Calculated properties

formula, space group, method, result
In2Y2SeS3, "P3m1, No. 156", r2SCAN+rVV10, electric field gradient (EFG) V_zz at selenium nuclei 4.35 ×10²¹ V/m²; electric field gradient asymmetry η at the selenium nucleus 0.00
VBrCl2, P-1, r2SCAN+U+rVV10, electric field gradient (EFG) V_zz at bromine nuclei -20.8 ×10²¹ V/m²; electric field gradient asymmetry η at the bromine nucleus 0.45; magnitude of C_Q(Br) 155 MHz; highest Br NQR frequency 80.2 MHz
Y2(CO3)2(C2O4)·2H2O, "Cmcm, No. 63", r2SCAN+rVV10, electric field gradient (EFG) V_zz at yttrium nuclei 2.85 ×10²¹ V/m²; electric field gradient asymmetry η at the yttrium nucleus 0.33; electric field gradient (EFG) V_zz at hydrogen nuclei 3.55 ×10²¹ V/m²; electric field gradient asymmetry η at the hydrogen nucleus 0.14; magnitude of C_Q(H) 0.245 MHz; highest H NQR frequency 0.192 MHz
VK2Cl4F2, "C2/m, No. 12", r2SCAN+U+rVV10, electric field gradient (EFG) V_zz at potassium nuclei 0.55 ×10²¹ V/m²; electric field gradient asymmetry η at the potassium nucleus 0.11; magnitude of C_Q(K) 0.799 MHz; highest K NQR frequency 0.400 MHz; electric field gradient (EFG) V_zz at vanadium nuclei 0.181 ×10²¹ V/m²; electric field gradient asymmetry η at the vanadium nucleus 0.97
Ta3LaBa4O12, "Im-3m, No. 229", r²SCAN, electric field gradient (EFG) V_zz at barium nuclei 5.25 ×10²¹ V/m²; electric field gradient asymmetry η at the barium nucleus 0.00; magnitude of C_Q(Ba) 30.0 MHz; highest Ba NQR frequency 15.0 MHz; electric field gradient (EFG) V_zz at lanthanum nuclei 0.00 ×10²¹ V/m²; electric field gradient (EFG) V_zz at tantalum nuclei -56.3 ×10²¹ V/m²
Au2CaSb2, "P21/m, No. 11", r2SCAN+rVV10, electric field gradient (EFG) V_zz at calcium nuclei -0.74 ×10²¹ V/m²; electric field gradient asymmetry η at the calcium nucleus 0.97; magnitude of C_Q(Ca) 0.733 MHz; highest Ca NQR frequency 0.141 MHz
NiWO9P2, "Pnma, No. 62", r2SCAN+U, electric field gradient (EFG) V_zz at nickel nuclei -9.26 ×10²¹ V/m²; electric field gradient asymmetry η at the nickel nucleus 0.98; magnitude of C_Q(Ni) 36.3 MHz; highest Ni NQR frequency 20.8 MHz; electric field gradient (EFG) V_zz at tungsten nuclei -31.2 ×10²¹ V/m²; electric field gradient asymmetry η at the tungsten nucleus 0.36
Au3MnTe4, "P-43m, No. 215", r2SCAN+rVV10, electric field gradient (EFG) V_zz at manganese nuclei 0.00 ×10²¹ V/m²; electric field gradient (EFG) V_zz at tellurium nuclei -14.1 ×10²¹ V/m²; electric field gradient asymmetry η at the tellurium nucleus 0.00
LiCm2RuO6, "P21/c, No. 14", r²SCAN, electric field gradient (EFG) V_zz at lithium nuclei -0.097 ×10²¹ V/m²; electric field gradient asymmetry η at the lithium nucleus 0.56; magnitude of C_Q(Li) 0.094 MHz; highest Li NQR frequency 0.049 MHz; electric field gradient (EFG) V_zz at ruthenium nuclei 1.57 ×10²¹ V/m²; electric field gradient asymmetry η at the ruthenium nucleus 0.45
Hf3Sc2N4, "P-3m1, No. 164", r²SCAN, electric field gradient (EFG) V_zz at scandium nuclei 0.16 ×10²¹ V/m²; electric field gradient asymmetry η at the scandium nucleus 0.00; magnitude of C_Q(Sc) 0.864 MHz; highest Sc NQR frequency 0.185 MHz
AuFrBr3, "I4/mmm, No. 139", r2SCAN+rVV10, electric field gradient (EFG) V_zz at francium nuclei 0.79 ×10²¹ V/m²
Li6PS5At, "Cc, No. 9", r²SCAN, electric field gradient (EFG) V_zz at phosphorus nuclei 0.25 ×10²¹ V/m²; electric field gradient asymmetry η at the phosphorus nucleus 0.64; electric field gradient (EFG) V_zz at astatine nuclei -3.57 ×10²¹ V/m²; electric field gradient asymmetry η at the astatine nucleus 0.82
Sn2Zn2Ca, "P21/m, No. 11", r²SCAN, electric field gradient (EFG) V_zz at calcium nuclei 0.56 ×10²¹ V/m²; electric field gradient asymmetry η at the calcium nucleus 0.27; magnitude of C_Q(Ca) 0.551 MHz; highest Ca NQR frequency 0.117 MHz
YbAgK2Cl6, "R-3m, No. 166", r2SCAN+rVV10, electric field gradient (EFG) V_zz at chlorine nuclei 6.25 ×10²¹ V/m²; electric field gradient asymmetry η at the chlorine nucleus 0.07; magnitude of C_Q(Cl) 12.3 MHz; highest Cl NQR frequency 6.18 MHz
HfWSi, Pnma, r²SCAN, electric field gradient (EFG) V_zz at hafnium nuclei 7.75 ×10²¹ V/m²; electric field gradient asymmetry η at the hafnium nucleus 0.30; magnitude of C_Q(Hf) 632 MHz; highest Hf NQR frequency 134 MHz; electric field gradient (EFG) V_zz at tungsten nuclei -19.1 ×10²¹ V/m²; electric field gradient asymmetry η at the tungsten nucleus 0.71
Ir2WNb, "Pmmm, No. 47", r²SCAN, electric field gradient (EFG) V_zz at niobium nuclei 2.36 ×10²¹ V/m²; electric field gradient asymmetry η at the niobium nucleus 0.73; magnitude of C_Q(Nb) 18.3 MHz; highest Nb NQR frequency 2.91 MHz; electric field gradient (EFG) V_zz at tungsten nuclei -4.90 ×10²¹ V/m²; electric field gradient asymmetry η at the tungsten nucleus 0.59
CuMn5S8, F-43m, r²SCAN, electric field gradient (EFG) V_zz at copper nuclei 0.00 ×10²¹ V/m²
Pu3InNa3Se8, "R-3m, No. 166", r2SCAN+rVV10, electric field gradient (EFG) V_zz at sodium nuclei -0.12 ×10²¹ V/m²; electric field gradient asymmetry η at the sodium nucleus 0.31; magnitude of C_Q(Na) 0.300 MHz; highest Na NQR frequency 0.152 MHz; electric field gradient (EFG) V_zz at indium nuclei -0.68 ×10²¹ V/m²; electric field gradient asymmetry η at the indium nucleus 0.00
MnK2Se2, "Ibam, No. 72", r2SCAN+rVV10, electric field gradient (EFG) V_zz at potassium nuclei -1.02 ×10²¹ V/m²; electric field gradient asymmetry η at the potassium nucleus 0.00; magnitude of C_Q(K) 1.49 MHz; highest K NQR frequency 0.745 MHz; electric field gradient (EFG) V_zz at manganese nuclei -1.35 ×10²¹ V/m²; electric field gradient asymmetry η at the manganese nucleus 0.15
SrZn2Bi2, Fmmm, r2SCAN+rVV10, electric field gradient (EFG) V_zz at strontium nuclei -0.55 ×10²¹ V/m²; electric field gradient asymmetry η at the strontium nucleus 0.65; magnitude of C_Q(Sr) 4.05 MHz; highest Sr NQR frequency 0.651 MHz; electric field gradient (EFG) V_zz at zinc nuclei -5.72 ×10²¹ V/m²; electric field gradient asymmetry η at the zinc nucleus 0.00
La5Mg, R32, r²SCAN, electric field gradient (EFG) V_zz at magnesium nuclei 0.00 ×10²¹ V/m²
Pd3Ca2As5, "Ibam, No. 72", r²SCAN, electric field gradient (EFG) V_zz at calcium nuclei 1.73 ×10²¹ V/m²; electric field gradient asymmetry η at the calcium nucleus 0.87; magnitude of C_Q(Ca) 1.70 MHz; highest Ca NQR frequency 0.335 MHz
InMgSc2C, "P4/mmm, No. 123", r²SCAN, electric field gradient (EFG) V_zz at carbon nuclei 2.52 ×10²¹ V/m²; electric field gradient asymmetry η at the carbon nucleus 0.00
InAgSiS4, "I-4, No. 82", r²SCAN, electric field gradient (EFG) V_zz at silicon nuclei 1.03 ×10²¹ V/m²; electric field gradient asymmetry η at the silicon nucleus 0.00; electric field gradient (EFG) V_zz at sulfur nuclei -10.7 ×10²¹ V/m²; electric field gradient asymmetry η at the sulfur nucleus 0.79; magnitude of C_Q(S) 18.0 MHz; highest S NQR frequency 9.89 MHz